DFT results

Calculations on GaY2ScN4 in Cm with LDA yield a cell volume V (16 atoms) of 196.2 Å³.
With LDA, we obtain for Zr10AlGaSn6 in P-31m a cell volume V (18 atoms) of 366.1 Å³ and a volume per atom of 20.34 Å³.
Calculations on ZnCd3Te4 in R3m with GGA-PBEsol yield a cell volume V (hexagonal axes) of 781.7 Å³ and a number of formula units Z of 3.
Calculations on Sr2Zn3Ga4Ge in P-4m2 with r²SCAN yield a cell volume V (Z = 1) of 204.0 Å³.
Calculations on Ti2NbC2 in C2/c with PET-OMat-S (machine-learned potential) yield a cell volume V of 253.3 Å³ and a number of formula units Z of 4.
With r2SCAN+D3(BJ)-ATM, we obtain for Zn7SeS5Te in Cm a cell volume V of 585.0 Å³, a number of formula units Z of 2 and a volume per atom of 20.89 Å³.
Calculations on Hf2TiNbN4 in P3m1 with r2SCAN+rVV10 yield a cell volume V of 86.77 Å³, a number of formula units Z of 1 and a volume per atom of 10.85 Å³.
With PBE+U, we obtain for Ca4FeWO8 in Cmmm a cell volume V of 378.0 Å³, a number of atoms in the cell of 28 and a volume per atom of 13.50 Å³.
With vdW-DF2, we obtain for Ba2ZnWO6 in Fm-3m a cell volume V (40 atoms) of 582.4 Å³.
With r²SCAN, we obtain for KAgNb2O6 in R3 a cell volume V (hexagonal axes, 30 atoms) of 381.3 Å³ and a volume per atom of 12.71 Å³.
With r²SCAN, we obtain for LiBO2 in P21/c a cell volume V of 146.3 Å³ and a number of atoms in the cell of 16.
Calculations on Ag2MoI4O14 in C2/c with HSE yield a cell volume V (Z = 4) of 1294 Å³.
Calculations on Hf3N2 in R3m with MACE-MPA-0 (machine-learned potential) yield a cell volume V (hexagonal axes) of 208.4 Å³ and a number of atoms in the cell of 15.
Calculations on TiVO4 in Cmmm with RPBE yield a cell volume V of 127.1 Å³ and a number of formula units Z of 2.
With PET-OMAD-S (machine-learned potential), we obtain for SnPbSi2O8 in C2/m a cell volume V of 248.8 Å³ and a number of formula units Z of 2.
Calculations on CuBi in P21/c with LDA yield a cell volume V (Z = 40) of 1789 Å³.
Calculations on Ca4Ag4Bi3Sb in I4mm with GGA-PBEsol yield a cell volume V of 614.4 Å³ and a number of formula units Z of 2.
With GGA-PBE, we obtain for magnesite (magnesium carbonate) in R-3c a cell volume V (hexagonal axes) of 289.7 Å³ and a number of formula units Z of 6.
With r2SCAN+SOC, we obtain for La5YAu4Ag2 in I4mm a cell volume V of 633.5 Å³ and a number of atoms in the cell of 24.
Calculations on RbLiCoI4 in P21/m with r2SCAN+U+rVV10 yield a cell volume V (14 atoms) of 518.4 Å³ and a volume per atom of 37.03 Å³.
Calculations on Ti2MnCdC in P4/mmm with GGA-PBEsol yield a cell volume V (5 atoms) of 67.00 Å³.
With r2SCAN+rVV10, we obtain for orthorhombic CsSnBr3 in Pnma a cell volume V (20 atoms) of 759.0 Å³.
With PBE+D3, we obtain for Cu3CdTi4O12 in Im-3 a cell volume V of 405.6 Å³, a number of formula units Z of 2 and a volume per atom of 10.14 Å³.
Calculations on indium tellurate in P312 with HSE yield a cell volume V of 110.7 Å³ and a number of atoms in the cell of 9.
Calculations on CaNi2O4 in P21/m with r²SCAN yield a cell volume V of 151.5 Å³ and a number of formula units Z of 2.
With r2SCAN+rVV10, we obtain for NbS2 in R3m a cell volume V (hexagonal axes, Z = 9) of 529.5 Å³.
Calculations on NiCuSi2 in Immm with r²SCAN yield a cell volume V of 402.6 Å³, a number of atoms in the cell of 32 and a volume per atom of 12.58 Å³.
With r2SCAN+rVV10, we obtain for NaPrTe2 in R-3m a cell volume V (hexagonal axes, 12 atoms) of 399.8 Å³.
Calculations on Nb2MoReS8 in Pmm2 with r2SCAN+rVV10 yield a cell volume V of 222.7 Å³, a number of formula units Z of 1 and a volume per atom of 18.56 Å³.
With r2SCAN-L, we obtain for MgLuNO in Pmma a cell volume V of 108.7 Å³, a number of formula units Z of 2 and a volume per atom of 13.59 Å³.
Calculations on TaPt3 in Pmmn with GGA-PBEsol yield a cell volume V (Z = 2) of 122.9 Å³.
Calculations on MgZnSe2 in R3m with GGA-PBE yield a cell volume V (hexagonal axes) of 302.9 Å³ and a number of atoms in the cell of 12.